We ran r2SCAN meta-GGA on monoclinic IrRuY₄ in P2₁/c, no. 14 and found that its optical reflectivity R at 450 nm is 48 %, its optical reflectivity R at 550 nm is 50 %, its optical reflectivity R at 633 nm is 53 % and its optical reflectivity R at 650 nm is 53 %.
When triclinic Ta₁₀Sr₁₇S₄₂ in P1, no. 1 is calculated with r2SCAN+rVV10, the energy separation between the two highest valence bands is 0.06 eV.
We ran GGA-PBEsol on tetragonal Zn₃La₂Mg in P4/mmm, no. 123 and found that its atomic volume is 22.4 Å³ per atom.
We ran r2SCAN meta-GGA on Rb2NaAl6F21 in C2 and found that its largest electronic linear electro-optic coefficient r^el is 0.06 pm/V.